Formula & Symmetry & System & Method & Remark & Result \\
\hline
Sb$_{5}$O$_{7}$I & P-62c & - & r2SCAN+rVV10 & - & I 5p electron count per atom (filled states) 5.5; occupied I 5p band center relative to the valence band maximum -0.58 eV \\
SrCaCuO$_{3}$ & Imm2 & - & r²SCAN & - & bandgap pressure coefficient α$_{P}$ 0.7 meV/GPa; theoretical dE_g/d ln V -0.08 eV; theoretical volume deformation potential of the minimum direct band gap -0.18 eV; d(log moment)/d(log volume) 0.15; B 112 GPa \\
HfPtCuGa & F-43m & - & r²SCAN & - & Hf 5d electron count per atom (filled states) 3.2; band center ε_5d − E$_{F}$ of occupied Hf states -3.17 eV; Pt 5d electron count per atom (filled states) 8.9; band center ε_5d − E$_{F}$ of occupied Pt states -4.20 eV; Cu 3d electron count per atom (filled states) 9.7; band center ε_3d − E$_{F}$ of occupied Cu states -3.36 eV \\
SrIn$_{2}$S$_{4}$ & Cccm & T = 600 K & r2SCAN+rVV10 & - & phonon frequency at 50% of cumulative κ$_{lat}$ (grain size 100 nm) 43 1/cm; phonon frequency at 90% of cumulative κ$_{lat}$ (grain size 100 nm) 139 1/cm \\
MgZn3Se4 & P-43m & As on Se's site & the study of a defect (r2SCAN, against HSE06's band edges) & - & E$_{f}$(defect) at E$_{F}$ = (E$_{V}$ + E$_{C}$)/2 for the most favorable chemical potentials 0.82 eV \\
AuInSTe & R3m & - & r²SCAN & - & average DOS within approximately ±0.2 eV of the Fermi level 0.261 states/eV per atom \\
Mg$_{3}$RhIn$_{3}$ & P6$_{3}$/mmc & - & r²SCAN & - & interband part of Im ε(ω) at a photon energy of 0.5 eV 72; interband part of Im ε(ω) at a photon energy of 0.75 eV 54; interband part of Im ε(ω) at a photon energy of 1 eV 46; interband part of Im ε(ω) at a photon energy of 1.25 eV 41; interband part of Im ε(ω) at a photon energy of 1.5 eV 27; interband part of Im ε(ω) at a photon energy of 2 eV 21 \\
CsOsO$_{3}$N & Pnma & - & r²SCAN & - & G 4.8 GPa; Young's modulus of elasticity 13.1 GPa; Poisson ratio (ν) 0.37; density ρ 5.16 g/cm³; B 17.5 GPa; universal elastic anisotropy index 13 \\
ZnGaAlTe$_{4}$ & I-4 & T = 300 K & r2SCAN+rVV10 & - & lattice thermal conductivity along the a axis 6.0 W/mK; LTC along the b-axis 6.0 W/mK; κ$_{ph}$ ∥ c 6.5 W/mK \\
AgAuInBS$_{4}$ & I-4 & - & PBEsol+D3(BJ) & doubtful: it includes the strain energy of another functional's geometry & formation enthalpy -0.3 eV/atom \\
(112) YCu$_{4}$Zn$_{8}$ surface & I4/mmm & - & r²SCAN & - & specific surface energy 1.4 J/m² \\
Ca$_{3}$Ce$_{2}$UN$_{6}$ & C2/m & - & r²SCAN & - & formation enthalpy -1.6 eV/atom \\